First-principles data

formula	symmetry	functional	valence-band spin splitting [meV]	coefficient α of the SOC-induced valence-band spin splitting [eV Å]	CB spin splitting [meV]	spin-splitting coefficient α$_{CB}$ [eV Å]
Fr1 H5 K4	C2/m, #12	r²SCAN + spin-orbit coupling	0.00	0.00	0.00	0.00
C$_{17}$H$_{12}$FNO	P$\bar{1}$, #2	r²SCAN + spin-orbit coupling	0.00	0.00	0.00	0.00